Simulation summary

| Compound | Symmetry | Theory | Formation enthalpy [eV/atom] |
|---|---|---|---|
| Hg3GeO2F6 | No. 164 | r2SCAN+rVV10 | -1.8 |